Simulation summary

When ordered TiS₀.₅Se₁.₅ (space group No. 8) is calculated with HSE06 (remark: doubtful: it includes the strain energy of another functional's geometry), the configurational energy (Pmm2 ordering taken as zero) is -4.780 meV/atom.